Simulation summary

TaVC (P3m1), dilute Cu solute by DFT-r2SCAN → solution energy of Cu 2.24 eV, solution energy of Cu at the solubility limit 2.24 eV, misfit volume of Cu -3.6 Å^3, solution enthalpy difference (at saturation minus from the element) 0.00 eV